First-principles data

According to r2SCAN, WTa (Cm, No. 8) has a second-order elastic constant C<sub>11</sub> of 371 GPa, a second-order elastic constant C<sub>12</sub> of 180 GPa, a second-order elastic constant C<sub>13</sub> of 201 GPa, a second-order elastic constant C<sub>22</sub> of 396 GPa, a second-order elastic constant C<sub>23</sub> of 193 GPa and a second-order elastic constant C<sub>33</sub> of 374 GPa.
According to r2SCAN, the Tl/AlN (000-1) metal-semiconductor junction has an interface energy E<sub>int</sub> of 2.16 J/m².